{"formula": "rhombohedral Na8HfO6", "sg": "R-3", "xc": "PBEsol", "cell volume V (hexagonal axes, Z = 3) [Å³]": 574.5}